- Hf2CN4 in P-3m1: PET-OMat-S+D3(BJ) (machine-learned potential) cell volume V 85.31 Å³, number of atoms in the cell 7, volume per atom 12.19 Å³
- Th2RuN3 in Immm, orthorhombic: DFT (r2SCAN) volume of the unit cell 177.7 Å³, number of formula units Z 2